Q: What heat capacity has been measured for I (mean over temperature range, 281 to 371 K)?
A: 3.45 k_B per atom.

Task: give the experimental result for I (293 K).
Answer: heat capacity 3.51 k_B per atom

Q: What heat capacity has been measured for I (mean over range, 282 to 371 K)?
A: 3.45 k_B per atom.